Simulation summary

compound & symmetry & theory & minimum optical phonon frequency ω_min at the Γ point (imaginary modes negative) [cm-1] \\
\hline
TiTa₂W₈ & C2/m & MACE-MPA-0 (machine-learned potential) & 104.5 \\